First-principles data

WPd4 (I4/m) by r2SCAN -> cell volume (10 atoms) 148.7 Å³
ScIn<sub>8</sub>(AsF<sub>6</sub>)<sub>7</sub>F<sub>6</sub> (R-3) by r2SCAN -> unit cell volume (hexagonal axes, Z = 3) 2855 Å³
Li<sub>3</sub>As (P6<sub>3</sub>/mmc) by PBEsol -> conventional cell volume 125.5 Å³, number of atoms in the cell 8
AgCuHgSiSe<sub>4</sub> (I-4) by r2SCAN -> cell volume V 385.5 Å³, number of formula units Z 2
AgNaSn2Cl6 (R3) by WC -> unit cell volume (hexagonal axes) 796.9 Å³, number of atoms in the cell 30
KNbO3 (Amm2) by WC -> cell volume V (Z = 2) 128.8 Å³, volume per atom 12.88 Å³
rock-salt HfN by PBEsol -> unit cell volume (8 atoms) 91.21 Å³, volume per atom 11.40 Å³
PbZnSe<sub>2</sub> (P4/mmm) by PBEsol -> unit-cell volume 173.6 Å³, number of formula units Z 2
1T-TiTe2 (P-3m1) by SCAN -> volume of the unit cell 84.42 Å³, number of formula units Z 1
Ca<sub>2</sub>HgO<sub>2</sub>Cl<sub>2</sub> (C2/m) by r2SCAN+rVV10 -> unit cell volume 284.8 Å³, number of formula units Z 2
NbVSi<sub>2</sub> (Immm) by PBEsol -> unit cell volume (8 atoms) 112.7 Å³
Co13Ir2 (P-1) by r2SCAN -> conventional cell volume 172.1 Å³, number of atoms in the cell 15
Cs<sub>2</sub>SrZn<sub>2</sub>S<sub>4</sub> (C2/m) by PBEsol -> unit cell volume 486.3 Å³, number of atoms in the cell 18
HfMnGaC (P-6m2) by MACE-MPA-0 (machine-learned potential) -> cell volume V (8 atoms) 108.6 Å³
Cs<sub>2</sub>FBr (R-3m) by SevenNet-l3i5 (machine-learned potential) -> unit cell volume (hexagonal axes, Z = 3) 471.1 Å³
Sn<sub>2</sub>ZnTe<sub>3</sub> (P-3m1) by PET-MAD-S 1.6 (machine-learned potential) -> conventional cell volume (6 atoms) 174.6 Å³
B2 CoAl (Pm-3m) by PET-OMat-S (machine-learned potential) -> unit cell volume 23.18 Å³, number of atoms in the cell 2
SrCo<sub>2</sub>As<sub>2</sub> (I4/mmm) by PBEsol -> unit cell volume (10 atoms) 175.5 Å³
ZnGeN<sub>2</sub> (R-3m) by PBEsol -> unit cell volume (hexagonal axes) 114.1 Å³, number of atoms in the cell 12
Mn<sub>2</sub>CrSbO<sub>6</sub> (P-1) by r2SCAN+U -> unit cell volume 227.4 Å³, number of formula units Z 2
Ca<sub>2</sub>MgIr<sub>3</sub> (P6<sub>3</sub>/mmc) by r2SCAN -> unit-cell volume 221.9 Å³, number of atoms in the cell 12, volume per atom 18.49 Å³
TiAuAl (P63/mmc) by r2SCAN -> conventional cell volume (6 atoms) 97.29 Å³
VMoO<sub>2</sub> (R-3m) by r2SCAN -> unit cell volume (hexagonal axes) 119.3 Å³, number of formula units Z 3
KAg<sub>2</sub>VS<sub>4</sub> (Pma2) by r2SCAN+rVV10 -> volume of the conventional unit cell 427.4 Å³, number of formula units Z 2, volume per atom 26.71 Å³
PbGeSTe (Cm) by PBEsol -> unit-cell volume 414.3 Å³, number of atoms in the cell 16
TeSeO<sub>6</sub> (R-3) by LDA -> unit-cell volume (hexagonal axes) 245.5 Å³, number of formula units Z 3, volume per atom 10.23 Å³
NiZn<sub>2</sub>Ga (P6<sub>3</sub>/mmc) by PBEsol -> unit cell volume 108.6 Å³, number of formula units Z 2, volume per atom 13.57 Å³
Nb2Ta3 (C2/m) by mBEEF -> unit-cell volume 173.9 Å³, number of atoms in the cell 10, volume per atom 17.39 Å³
Hf<sub>2</sub>SnSiO<sub>8</sub> (Cmm2) by MACE-MPA-0 (machine-learned potential) -> volume of the unit cell (24 atoms) 272.9 Å³, volume per atom 11.37 Å³
Rb<sub>4</sub>K<sub>2</sub>Fe<sub>2</sub>O<sub>5</sub> (C2/m) by PBE+U -> unit cell volume (26 atoms) 586.0 Å³, volume per atom 22.54 Å³
orthorhombic SiSe<sub>2</sub> (Ibam) by r2SCAN+rVV10 -> cell volume V 335.8 Å³, number of formula units Z 4
Y<sub>2</sub>S<sub>2</sub>Se (Imm2) by HSE06 -> conventional cell volume 269.6 Å³, number of formula units Z 2